Simulation summary

We ran PET-OMat-S (machine-learned potential) on ZrScN (space group P-6m2) and found that its volume of the unit cell (6 atoms) is 96.26 Å³ and its volume per atom is 16.04 Å³.